{"compound": "ZnLiSCl", "space_group": "R3m, no. 160", "method": "HSE06", "calculated band gap [eV]": 3.98}
{"compound": "Ca5Pt2", "space_group": "C2/c", "method": "r2SCAN", "highest mode slope [cm-1/GPa]": 7.5, "highest mode Gruneisen parameter": 1.24, "least Gruneisen parameter of modes from 50 cm-1": 0.2, "bulk modulus [GPa]": 38}
{"compound": "NaMn(CN)3", "space_group": "R-3", "method": "r2SCAN", "shear modulus [GPa]": 14.9, "Young's modulus [GPa]": 39.0, "Poisson ratio": 0.31, "density [g/cm³]": 2.23, "hydrostatic bulk modulus [GPa]": 34.3, "universal anisotropy index": 1.1}
{"compound": "RhNbMnSe₄", "space_group": "Cm, no. 8", "method": "r2SCAN", "mean Bader charge (Mn) [e]": 1.13, "mean Bader charge (Rh) [e]": 0.03, "mean Bader charge (Nb) [e]": 1.60, "mean Bader charge (Se) [e]": -0.69}